Q: What does DFT-r2SCAN give for ErPO4 (space group I41/amd) (at T = 300 K)?
A: The median free path ℓ of the phonons that carry heat is 82 nm, the median group velocity of heat-carrying phonons is 3.5 km s⁻¹ and the median phonon scattering time for heat-carrying modes is 24 ps.

Task: estimate the r2SCAN+U+rVV10 result for the vanadium oxide V3O7 (space group Pmmn) (at T = 300 K).
Answer: median free path ℓ of the phonons that carry heat 37 nm, median group velocity of heat-carrying phonons 3.5 km s⁻¹ and median phonon scattering time for heat-carrying modes 10 ps

Task: estimate the DFT-r2SCAN result for MgAg2GeS4 (space group Pmn21) (at T = 300 K).
Answer: median free path ℓ of the phonons that carry heat 30 nm, median group velocity of heat-carrying phonons 1.8 km s⁻¹ and median phonon scattering time for heat-carrying modes 14 ps

Q: What does r2SCAN+U give for the barium yttrium iron oxide Ba2YFe3O8 (space group P4/mmm) (at T = 300 K)?
A: The median free path ℓ of the phonons that carry heat is 16 nm, the median group velocity of heat-carrying phonons is 3.1 km s⁻¹ and the median phonon scattering time for heat-carrying modes is 6.5 ps.

Q: What does r2SCAN+U+rVV10 give for the manganese tin oxide Mn5SnO12 (space group C2/m) (at T = 300 K)?
A: The median free path ℓ of the phonons that carry heat is 51 nm, the median group velocity of heat-carrying phonons is 4.8 km s⁻¹ and the median phonon scattering time for heat-carrying modes is 9.5 ps.

Task: estimate the r2SCAN+rVV10 result for SrMg2BiSb (space group P3m1) (at 600 K).
Answer: median free path ℓ of the phonons that carry heat 21 nm, median group velocity of heat-carrying phonons 1.7 km s⁻¹ and median phonon scattering time for heat-carrying modes 12 ps

Task: estimate the r2SCAN+rVV10 result for the indium tin telluride InSnTe (space group R-3m) (at T = 600 K).
Answer: median free path ℓ of the phonons that carry heat 35 nm, median group velocity of heat-carrying phonons 1.5 km s⁻¹ and median phonon scattering time for heat-carrying modes 23 ps

Task: estimate the DFT-r2SCAN result for the zirconium nickel aluminum antimonide Zr2Ni2AlSb (space group I-42d) (at T = 600 K).
Answer: median free path ℓ of the phonons that carry heat 28 nm, median group velocity of heat-carrying phonons 3.2 km s⁻¹ and median phonon scattering time for heat-carrying modes 7.9 ps

Q: What does DFT-r2SCAN give for the scandium titanium oxide Sc2Ti2O7 (space group C2/m) (at T = 600 K)?
A: The median free path ℓ of the phonons that carry heat is 15 nm, the median group velocity of heat-carrying phonons is 3.6 km s⁻¹ and the median phonon scattering time for heat-carrying modes is 3.5 ps.

Task: estimate the DFT-r2SCAN result for AlHoO3 perovskite (at T = 600 K).
Answer: median free path ℓ of the phonons that carry heat 31 nm, median group velocity of heat-carrying phonons 3.2 km s⁻¹ and median phonon scattering time for heat-carrying modes 8.8 ps

Q: What does r2SCAN+rVV10 give for PtGe2Te2S2 (space group C2/m) (at T = 600 K)?
A: The median free path ℓ of the phonons that carry heat is 38 nm, the median group velocity of heat-carrying phonons is 2.0 km s⁻¹ and the median phonon scattering time for heat-carrying modes is 18 ps.

Q: What does DFT-r2SCAN give for the calcium zinc nitride Ca2ZnN2 (space group I4/mmm) (at T = 300 K)?
A: The median free path ℓ of the phonons that carry heat is 29 nm, the median group velocity of heat-carrying phonons is 3.3 km s⁻¹ and the median phonon scattering time for heat-carrying modes is 8.1 ps.